CoTa2O6 in P42/mnm
functional: r²SCAN+U
remark: without LO-TO splitting
highest-frequency Γ mode without LO–TO splitting: 888 1/cm